Task: estimate the r²SCAN result for Hf6FeGa2 (No. 189).
Answer: strain at ultimate tensile strength (UTS) 6 % and c-axis ideal tensile strength σ_ideal 3.92 GPa

Q: What does optB86b-vdW give for CuTe2Cl (No. 54)?
A: The density is 5.57 g/cm^3.